Calculated properties

| formula | space group | theory | result |
|---|---|---|---|
| CuCoF6 | C2/m | r2SCAN+U | cell volume V (32 atoms) 388.5 Å³ |
| tetragonal perovskite sodium tantalate | - | MACE-MPA-0+D3(BJ) (machine-learned potential) | unit cell volume 120.3 Å³; number of atoms in the cell 10; volume per atom 12.03 Å³ |